{"formula": "V3PtN", "sg": "C2/m", "case": "(100) surface, 4.4 Å film", "xc": "PBEsol+DMFT", "electronic heat capacity coefficient γ [mJ/(mol K²)]": 15.155}
{"formula": "gadolinium cobalt lead silicide (GdCoPbSi₂)", "sg": "Aem2, No. 39", "xc": "PBEsol+DMFT", "electronic heat capacity coefficient γ [mJ/(mol K²)]": 4.295}